Calculated properties

We ran PBEsol on CaTi2N3 (space group Immm, No. 71) and found that its lowest optical phonon at the zone centre (negative if imaginary) is 136.7 cm⁻¹, its electron-phonon coupling constant λ is 0.336 and its electrons' mean free path at 300 K is 5.918 nm.
When Sc2CrIr5B2 (space group P4/mbm, No. 127) is calculated with r2SCAN, the magnetic moment is 0.00 μB/atom.
We ran PBEsol on BaZnOTe (space group P63mc) and found that its hole mass (harmonic mean over directions) is 0.331 m_e, its shear modulus (Hill average) is 23.08 GPa, its Young's modulus (Hill average) is 59.68 GPa, its elastic constant C11 is 90.19 GPa and its elastic constant C12 is 45.86 GPa.
When Ba2CaPd3Sb4 (space group P-4m2) is calculated with r2SCAN+rVV10, the bulk modulus is 66 GPa.